| compound | symmetry | case | expt. | theory | remark | result |
|---|---|---|---|---|---|---|
| amorphous Ge8Se92 | - | - | - | r2SCAN+rVV10 | a learned potential made the glass; this method failed its lab check; its conductivities tend to be low | Allen-Feldman thermal conductivity at 600 K 0.131 W/(m·K) |
| Cs3CeTh2Se6 | C2/m | - | - | r2SCAN+rVV10 | - | E_form -1.86 eV per atom |
| CeSnOSe2 | P4/nmm | - | - | r2SCAN+rVV10 | - | calculated bandgap 0.00 eV |
| SbO2 (antimony(III,V) oxide) | Pna2_1 | - | formation enthalpy = -907.5 kJ/mol for Sb2O4 (cervantite, 298.15 K) | r²SCAN | - | E_form -1.50 eV per atom |
| NaCa2LaS4 | P2/m | - | - | r2SCAN shifted to the HSE06 gap | - | refractive index in the long-wavelength limit 2.20; high-frequency dielectric constant 4.82; refractive index at 589 nm 2.30; optical birefringence (λ → ∞) 0.070; 589 nm birefringence 0.083; absorption threshold for vertical transitions at α = 1 μm⁻¹ 3.50 eV |
| Ga0.9375Al0.0625As/Ga0.75Al0.25As heterostructure, (001) orientation, at the in-plane lattice constant of GaAs | - | - | - | HSE06 with spin–orbit coupling | - | conduction band offset of Ga0.75Al0.25As with respect to Ga0.9375Al0.0625As 0.140 eV; valence band offset of Ga0.9375Al0.0625As with respect to Ga0.75Al0.25As 0.110 eV; calculated E_g(Ga0.9375Al0.0625As) 1.37 eV; calculated E_g(Ga0.75Al0.25As) 1.62 eV |
| half-Heusler NbIrGe | F-43m | holes | - | HSE06 with spin–orbit coupling | - | maximum PF/τ at 300 K 33 ×10¹⁰ W/(m K² s); maximum PF/τ at 600 K 97 ×10¹⁰ W/(m K² s); maximum PF/τ at 900 K 160 ×10¹⁰ W/(m K² s) |
| monoclinic hafnium dioxide | P2_1/c | complex of an Y dopant on a Hf site and a La dopant on a Hf site (Y_Hf–La_Hf) | - | PBE0 | the host may rearrange around La_Hf–Y_Hf(0) | (2-/0) transition level above the valence band 1.54 eV |
| Hf2GaC | R-3m | (10-11) surface, ending in half a plane of Ga over Hf | - | r²SCAN | - | direction-averaged surface stress (tensile positive) 1.4 N/m |
| CaGa2O4 (monocalcium gallate) | P2_1/m | (010) surface plane | - | r²SCAN | - | E_surf 0.88 J m⁻² |
| Ca2RhPt4Ge3 | P-4m2 | - | - | r²SCAN | - | average volume of calcium atoms by Bader partitioning 13.0 Å3; average volume of rhodium atoms by Bader partitioning 18.2 Å3; average volume of platinum atoms by Bader partitioning 22.7 Å3; average volume of germanium atoms by Bader partitioning 15.9 Å3 |
| Ca2MgIn6 | P6/mmm | - | - | r²SCAN | - | size of the Mg NMR quadrupolar coupling C_Q 1.18 MHz; highest Mg NQR frequency 0.355 MHz; zz component of the In electric-field-gradient tensor in its principal axis system 8.48 ×10²¹ V/m²; asymmetry parameter of the electric field gradient at In 0.88; size of the In NMR quadrupolar coupling C_Q 158 MHz; highest In NQR frequency 24.6 MHz |